1. trigonal AgGaPH (P3m1, No. 156): DFT (LDA) unit cell volume (Z = 1) 57.86 Å³, volume per atom 14.47 Å³
2. tetragonal AuSn3 (P4/mmm, No. 123): DFT-PBEsol unit cell volume (4 atoms) 102.2 Å³, volume per atom 25.55 Å³
3. Fe6SiP2 (P-62m): DFT-r2SCAN unit cell volume 102.5 Å³, number of atoms in the cell 9
4. rutile germanium dioxide: HSE12s unit cell volume (6 atoms) 54.49 Å³
5. monoclinic AlYO3 (P2_1/m, No. 11): MACE-MPA-0 (machine-learned potential) volume of the unit cell (10 atoms) 138.4 Å³
6. tetragonal Pt2CuAl (P4/mmm, No. 123): DFT (LDA) conventional cell volume 53.28 Å³, number of formula units Z 1
7. Pb4Cd2Te5Se (C2/m): DFT-PBEsol unit cell volume 732.4 Å³, number of formula units Z 2
8. tetragonal Y7RhV8O32 (I-4, No. 82): r²SCANh volume of the conventional unit cell (96 atoms) 1112 Å³
9. orthorhombic AuInSSe (I2_12_12_1, No. 24): SevenNet-0 (machine-learned potential) unit cell volume 423.4 Å³, number of atoms in the cell 16, volume per atom 26.46 Å³
10. tetragonal SrFe2AsP (I4mm, No. 107): DFT-r2SCAN unit cell volume (10 atoms) 188.7 Å³, volume per atom 18.87 Å³
11. rhombohedral V5C3P2 (R-3m, No. 166): DFT-PBEsol unit cell volume (hexagonal axes, 30 atoms) 310.8 Å³, volume per atom 10.36 Å³
12. trigonal Mg2Al2S2Se3 (P-3m1, No. 164): r²SCAN+D3(BJ)-ATM unit cell volume (9 atoms) 197.5 Å³, volume per atom 21.95 Å³